Simulation summary

When La3HfBi5 (P63/mcm, #193) is calculated with r2SCAN+rVV10, the field gradient Vzz (La) is 2.65 ×10²¹ V/m², the field gradient's asymmetry (La) is 0.17, the quadrupole coupling size (La) is 13.2 MHz, the highest NQR line (La) is 2.82 MHz, the field gradient Vzz (Hf) is -15.9 ×10²¹ V/m² and the field gradient's asymmetry (Hf) is 0.00.
We ran r2SCAN+rVV10 on SrCuScTe3 (Cmcm) and found that its energy above hull is 0.0 meV/atom, its cohesive energy is 4.27 eV/atom, its density is 5.83 g/cm³ and its formation energy with spin-orbit coupling is -1.299 eV/atom.
We ran DFT-r2SCAN on Y2AuIn8 (P4/mmm, #123) and found that its bulk modulus is 62 GPa.
When AgSi2BO6 (C2/c) is calculated with DFT-r2SCAN, the highest polar longitudinal frequency is 1228 cm-1.
We ran DFT-r2SCAN on YNi3ZnB (P6/mmm) and found that its quadrupole coupling size (B) is 0.230 MHz and its highest NQR line (B) is 0.115 MHz.
When K2Ca2Si2O7 (P-31m) is calculated with r2SCAN shifted to the HSE06 gap, the onset of direct absorption at 1 per μm is 7.13 eV, the calculated onset above band gap is 0.52 eV, the onset of direct absorption at 10 per μm is 7.75 eV, the direct absorption at 589 nm is 0.00 per μm and the efficiency of an ideal solar cell 0.5 μm thick by direct absorption is 0.0 %.
When electrons in the conduction band of gallium(II) sulfide (P-6m2, #187) is calculated with HSE06 with spin–orbit coupling, the Seebeck coefficient at 600 K (doping 1e+18 per cm³) is -670 μV/K, the Seebeck coefficient at 600 K (doping 1e+19 per cm³) is -472 μV/K, the Seebeck coefficient at 600 K (doping 1e+20 per cm³) is -274 μV/K and the Seebeck coefficient at 600 K (doping 1e+21 per cm³) is -95 μV/K.
We ran HSE06 with spin–orbit coupling on electrons in the conduction band of CuScS2 (P3m1, #156) and found that its highest power factor over relaxation time (300 K) is 16 ×10¹⁰ W/(m K² s), its highest power factor over relaxation time (600 K) is 50 ×10¹⁰ W/(m K² s) and its highest power factor over relaxation time (900 K) is 86 ×10¹⁰ W/(m K² s).